At the PET-OMat-S (machine-learned potential) level, Cr₃Ge (P6₃/mmc, #194) shows a volume of the unit cell of 98.30 Å³ and a number of atoms in the cell of 8. At the r2SCAN+rVV10 level, RbBiSe₂ (R3̄m, #166) shows a unit cell volume (hexagonal axes) of 379.6 Å³, a number of atoms in the cell of 12 and a volume per atom of 31.63 Å³. At the DFT (r2SCAN) level, Pd₁₄AuZn (Amm2, #38) shows a unit-cell volume (32 atoms) of 481.0 Å³ and a volume per atom of 15.03 Å³. According to r2SCAN+U, Ag₂CuMnO₄ (P2/m, #10) has a unit cell volume (Z = 1) of 95.92 Å³. At the DFT (r2SCAN) level, HfZr4TiSi4 (P4/m) shows a volume of the unit cell of 181.4 Å³ and a number of formula units Z of 1. At the DFT (r2SCAN) level, LuCuSi (P63/mmc) shows a volume of the unit cell of 104.6 Å³ and a number of formula units Z of 2. At the B3LYP level, hexagonal LuMnO₃ (P6₃cm, #185) shows a unit-cell volume (30 atoms) of 367.2 Å³. At the CHGNet 0.3.0 (machine-learned potential) level, PbSnTe₂ (R3m, #160) shows a volume of the conventional unit cell (hexagonal axes, Z = 3) of 410.8 Å³. According to SevenNet-l3i5 (machine-learned potential), wurtzite InSb has a volume of the conventional unit cell (4 atoms) of 146.3 Å³ and a volume per atom of 36.58 Å³. According to DFT (r2SCAN), Tl2Ca2O5 (Cmc21) has a cell volume (36 atoms) of 508.3 Å³ and a volume per atom of 14.12 Å³. At the DFT (r2SCAN) level, In₆Se₇ (P2₁/m, #11) shows a unit cell volume (26 atoms) of 686.1 Å³. According to SCAN+rVV10, ZrS2 (C2/m) has a volume of the unit cell of 409.2 Å³ and a number of formula units Z of 6. At the DFT (r2SCAN) level, Y₂OSe₂ (Pnma, #62) shows a cell volume V of 440.2 Å³ and a number of formula units Z of 4. According to DFT (PBEsol), NbW₂Mo₂C₅ (P3m1, #156) has a volume of the unit cell of 104.3 Å³ and a number of formula units Z of 1. At the DFT (r2SCAN) level, Ba₃Zn₆Si₄TeO₂₀ (C2/m, #12) shows a conventional cell volume (68 atoms) of 901.0 Å³ and a volume per atom of 13.25 Å³. According to SevenNet-l3i5 (machine-learned potential), HfSiO₄ (I4̄m2, #119) has a unit cell volume of 280.6 Å³ and a number of formula units Z of 2. According to rVV10, Ge₂BiSbSe₅ (R3m, #160) has a volume of the unit cell (hexagonal axes, Z = 3) of 743.9 Å³. According to DFT (r2SCAN), Rb₂NdAs₅O₁₅ (Cc, #9) has a unit-cell volume of 1498 Å³ and a number of atoms in the cell of 92. According to r2SCAN+U, FeV₂O₆ (P1̄, #2) has a unit cell volume of 303.8 Å³ and a number of atoms in the cell of 27. According to hybrid DFT (HSE06), Sr3Bi2 (P-3m1) has a volume of the unit cell of 204.2 Å³ and a number of formula units Z of 1. According to DFT (PBE), Sn₄PbGe₃ (P3m1, #156) has a volume of the unit cell of 257.7 Å³ and a number of formula units Z of 1. According to DFT (r2SCAN), ZnSnN₂ (Pmc2₁, #26) has a unit cell volume of 107.5 Å³ and a number of atoms in the cell of 8. According to DFT (PBEsol), Ba6Al4(B6O13)(B6O14)(BO3)2 (P-1) has a volume of the conventional unit cell of 1418 Å³ and a number of formula units Z of 2. According to DFT (r2SCAN), In2GaAl2As5 (R3m) has a unit cell volume (hexagonal axes, 30 atoms) of 750.7 Å³. According to r2SCAN+rVV10, KLaZrO₄ (P4/nmm, #129) has a unit cell volume (14 atoms) of 220.5 Å³. At the DFT (r2SCAN) level, Mn₂Au₄Zn₃ (C2/m, #12) shows a volume of the unit cell of 286.0 Å³, a number of atoms in the cell of 18 and a volume per atom of 15.89 Å³. At the DFT (PBEsol) level, NaSbSeTe (R3m, #160) shows a volume of the conventional unit cell (hexagonal axes, 12 atoms) of 335.9 Å³. At the DFT (r2SCAN) level, LiAu₂Al (Fm3̄m, #225) shows a unit-cell volume of 242.5 Å³, a number of atoms in the cell of 16 and a volume per atom of 15.16 Å³. According to r2SCAN+rVV10, Na2PdF4 (P21/c) has a cell volume V of 186.5 Å³ and a number of atoms in the cell of 14. At the DFT (r2SCAN) level, Ga₄Si (P2/c, #13) shows a unit cell volume of 1561 Å³ and a number of formula units Z of 16. According to HISS, TiWP₂ (P3̄m1, #164) has a unit cell volume of 57.06 Å³ and a number of atoms in the cell of 4. According to rev-vdW-DF2, NbOCl₂ (C2/m, #12) has a unit-cell volume (16 atoms) of 320.9 Å³.